First-principles data

| crystal | space group | functional | result |
|---|---|---|---|
| CaTe | P63/mmc | LDA | conventional cell volume (4 atoms) 122.4 Å³ |
| AlB3N4 | Pmm2 | PBE+D3(BJ) | conventional cell volume (Z = 1) 79.32 Å³ |
| RbGaCl3 | No. 12 | LDA | conventional cell volume (20 atoms) 569.4 Å³ |
| Ba3Sr2CaO6 | No. 5 | MACE-MPA-0+D3(BJ) (machine-learned potential) | conventional cell volume (24 atoms) 447.2 Å³ |
| Al | No. 225 | PBEsol | conventional cell volume 64.85 Å³; number of atoms in the cell 4 |
| Pt6FeNi7 | No. 123 | PBE | conventional cell volume 183.7 Å³; number of formula units Z 1 |
| Sn3CdMgSe5 | Cm | PET-MAD-S 1.6 (machine-learned potential) | conventional cell volume 508.1 Å³; number of atoms in the cell 20; volume per atom 25.40 Å³ |
| LuAuGe | No. 186 | PBEsol | conventional cell volume 116.7 Å³; number of formula units Z 2 |
| RuCo4Si5 | Cmmm | PBEsol | conventional cell volume (20 atoms) 217.5 Å³ |
| Ti3Ga7 | C2/m | PBEsol | conventional cell volume (20 atoms) 303.7 Å³ |
| Ag3SbS4 | I-42m | r2SCAN+rVV10 | conventional cell volume (16 atoms) 381.0 Å³ |
| RuNiAl3 | No. 107 | SevenNet-l3i5 (machine-learned potential) | conventional cell volume (10 atoms) 133.7 Å³; volume per atom 13.37 Å³ |
| Ta8CoSi3 | No. 89 | r²SCAN | conventional cell volume 190.7 Å³; number of formula units Z 1; volume per atom 15.89 Å³ |
| Hf2ZrCN2 | No. 6 | PBEsol | conventional cell volume (Z = 2) 141.5 Å³ |
| hexagonal La2O3 | P-3m1 | PBEsol | conventional cell volume 79.81 Å³; number of formula units Z 1 |
| Pd2Au3In3 | No. 189 | PET-OMat-S (machine-learned potential) | conventional cell volume 152.5 Å³; number of atoms in the cell 8 |
| LiScZr2O6 | No. 12 | PBEsol | conventional cell volume 574.1 Å³; number of formula units Z 4; volume per atom 14.35 Å³ |
| CH7N7O4 | Pc | r2SCAN+D3(BJ) | conventional cell volume 339.4 Å³; number of formula units Z 2 |
| Hf6FeNi | I4/mmm | PET-OMat-S (machine-learned potential) | conventional cell volume (16 atoms) 302.1 Å³ |
| Mg2Sc6NO | No. 225 | SevenNet-0 (machine-learned potential) | conventional cell volume (40 atoms) 724.4 Å³; volume per atom 18.11 Å³ |
| Mg2Cu2GaAl | No. 63 | r²SCAN | conventional cell volume 367.0 Å³; number of formula units Z 4 |
| Ba2In6BiSb | No. 38 | PBEsol | conventional cell volume 627.2 Å³; number of formula units Z 2; volume per atom 31.36 Å³ |
| Mg3P2 | No. 115 | HSE06 | conventional cell volume 109.8 Å³; number of formula units Z 1 |
| BaCaS2 | R-3m | WC | conventional cell volume (hexagonal axes) 323.2 Å³; number of formula units Z 3 |